We ran HSEsol on the (10-10) surface of wurtzite ZnSe (P63mc) (6.9 Å film) and found that its surface IP is 6.33 eV. In experiments on ZnSe (F-43m), the surface ionisation energy is 6.82 eV (vacuum-cleaved surface).